Calculated properties

Q: What does r²SCAN+rVV10 give for C7H7NO6Zn in C2/c?
A: The number of electrons in occupied 2p states per N atom is 3.7, the centre of gravity of the occupied N 2p states with respect to the top of the valence band is -4.24 eV, the number of electrons in occupied 1s states per H atom is 0.5, the centre of gravity of the occupied H 1s states with respect to the top of the valence band is -6.34 eV, the number of electrons in occupied 3d states per Zn atom is 10 and the centre of gravity of the occupied Zn 3d states with respect to the top of the valence band is -3.73 eV.

Task: estimate the DFT (r2SCAN) result for BiIn2SbO8 in Cmmm (absolute temperature 300 K).
Answer: cutoff frequency for 50% of the phonon heat transport in 100 nm grains 104 1/cm and cutoff frequency for 90% of the phonon heat transport in 100 nm grains 241 1/cm